When monoclinic intermetallic Ta2VRu3 in P2/m is calculated with DFT-PBE, the magnetic moment is 1.28 μB/formula unit.
We ran DFT-PBE on rhombohedral thallium bismuth sulfide in R-3m and found that its net moment is 0.00 μB/formula unit.
When chalcophanite (ZnMn3O7·3H2O) is calculated with r2SCAN+U+rVV10 (remark: the magnetic order is undecided), the net moment is 9.0 μB/formula unit.
When monoclinic BaPS3 in P21/c is calculated with DFT-PBE, the total magnetic moment is 0.00 μB per formula unit.
When cubic KNa4Ag3F12 (potassium sodium silver fluoride) in Im-3 is calculated with DFT-r2SCAN, the total spin moment is 2.0 μB/formula unit.
We ran DFT-r2SCAN on tetragonal CuMg2GaSe4 (copper magnesium gallium selenide) in I-42m and found that its magnetic moment per formula unit is 0.00 μB.
We ran DFT-PBE on Sr2MnO4 in I4/mmm (remark: not the ground state) and found that its total magnetic moment is 3.00 μB/formula unit.
When tetragonal intermetallic Ta3Au4Cd3 in P4/mmm is calculated with DFT-PBEsol, the net moment is 0.00 μB/formula unit.
We ran r2SCAN0 on orthorhombic barium nickel fluoride in Cmc21 (remark: in its own antiferromagnetic order) and found that its magnetic moment is 0.00 μB/formula unit.
We ran DFT-r2SCAN on PbBi2Ta2O9 in Fmm2 and found that its net moment is 0.00 μB/formula unit.
We ran DFT-r2SCAN on triclinic MgBeCu2F8 (magnesium beryllium copper fluoride) in P-1 (remark: another spin order may be lower) and found that its net moment m per formula unit is 2.00 μB.
When NbCo2Au in Fm-3m is calculated with r2SCAN+rVV10, the total spin moment per formula unit is 0.00 μB.